{"formula": "Co2SrGeO6", "sg": "R-3c", "xc": "r2SCAN+U", "ΔHf [eV/atom]": -1.93}
{"formula": "Zr2Ge", "sg": "I4/mmm", "xc": "PBEsol", "ΔHf [eV/atom]": -0.77}
{"formula": "Ru4VGe3", "sg": "I4/mmm", "xc": "r2SCAN", "ΔHf [eV/atom]": -0.29}
{"formula": "Mo5KO13", "sg": "P21", "xc": "r2SCAN+U", "ΔHf [eV/atom]": -1.99}
{"formula": "Bi3CeTl3S8", "sg": "R-3m", "xc": "r2SCAN+rVV10", "ΔHf [eV/atom]": -0.79}
{"formula": "Sn4S6TeSe", "sg": "Cm", "xc": "LDA", "ΔHf [eV/atom]": -0.39}
{"formula": "PdNbHf", "sg": "P4/nmm", "xc": "PET-OMat-S (machine-learned potential)", "ΔHf [eV/atom]": -0.42}
{"formula": "InZnNd", "sg": "P63/mmc", "xc": "r2SCAN", "ΔHf [eV/atom]": -0.56}
{"formula": "SnAl2Te", "sg": "I-42d", "xc": "PBEsol", "ΔHf [eV/atom]": -0.06}
{"formula": "Cs3Ta5O14", "sg": "P31m", "xc": "r2SCAN", "ΔHf [eV/atom]": -2.86}
{"formula": "SnPt2O6", "sg": "C2/m", "xc": "r2SCAN+rVV10", "ΔHf [eV/atom]": -0.98}
{"formula": "TiRuPt", "sg": "Cm", "xc": "r2SCAN", "ΔHf [eV/atom]": -0.73}
{"formula": "SnInCu2La", "sg": "P4/nmm", "xc": "r2SCAN", "ΔHf [eV/atom]": -0.49}
{"formula": "HgZn3S2Te2", "sg": "R3m", "xc": "r2SCAN+SOC", "remark": "doubtful: it includes the strain energy of another functional's geometry", "ΔHf [eV/atom]": -0.57}
{"formula": "ScIrZn2", "sg": "I4/mmm", "xc": "PET-OMAD-S (machine-learned potential)", "ΔHf [eV/atom]": -0.57}
{"formula": "Ti2HfGeO8", "sg": "Cmm2", "xc": "r2SCAN+D3(BJ)", "ΔHf [eV/atom]": -3.04}
{"formula": "MgNiTa4O12", "sg": "Cmmm", "xc": "PBE0", "ΔHf [eV/atom]": -2.83}
{"formula": "Ga2MgSiAs4", "sg": "I-42m", "xc": "r2SCAN", "ΔHf [eV/atom]": -0.42}
{"formula": "SnPb3S2Se2", "sg": "R-3m", "xc": "MACE-MPA-0 (machine-learned potential)", "ΔHf [eV/atom]": -0.52}
{"formula": "CaTiGeO5", "sg": "C2/c", "xc": "MACE-MPA-0 (machine-learned potential)", "ΔHf [eV/atom]": -2.78}
{"formula": "potassium stannate trihydrate", "sg": "R-3", "xc": "r2SCAN", "ΔHf [eV/atom]": -1.45}
{"formula": "CaB2O3F2", "sg": "P31m", "xc": "SevenNet-0 (machine-learned potential)", "ΔHf [eV/atom]": -2.93}
{"formula": "AgY5Se4", "sg": "C2/m", "xc": "r2SCAN", "ΔHf [eV/atom]": -1.67}
{"formula": "Sn5Si3", "sg": "Amm2", "xc": "r2SCAN", "ΔHf [eV/atom]": 0.15}
{"formula": "strontium mononitride", "sg": "C2/m", "xc": "r2SCAN", "ΔHf [eV/atom]": -0.68}
{"formula": "V2PtC", "sg": "P63/mmc", "xc": "r2SCAN", "ΔHf [eV/atom]": -0.64}
{"formula": "GaAl2Zn3Y3La3", "sg": "Imm2", "xc": "r2SCAN", "ΔHf [eV/atom]": -0.43}
{"formula": "Rh2B", "sg": "Pnnm", "xc": "SG4", "ΔHf [eV/atom]": -0.27}
{"formula": "Ag5SbTe4", "sg": "C2/m", "xc": "r2SCAN+rVV10", "ΔHf [eV/atom]": 0.01}
{"formula": "Ta3TiC2P2", "sg": "P3m1", "xc": "WC", "ΔHf [eV/atom]": -0.95}
{"formula": "W4Mo3", "sg": "R-3m", "xc": "HSE06", "remark": "doubtful: it includes the strain energy of another functional's geometry", "ΔHf [eV/atom]": -0.01}
{"formula": "TaCu2O4", "sg": "P-1", "xc": "r2SCAN", "ΔHf [eV/atom]": -1.83}